| Compound | Space group | Method | Shortest In–X distance (X in the first shell) [angstrom] | Longest In–neighbour distance in the first coordination sphere [angstrom] |
|---|---|---|---|---|
| In3AsS3 | Cm, no. 8 | HSE06 | 2.396 | 2.635 |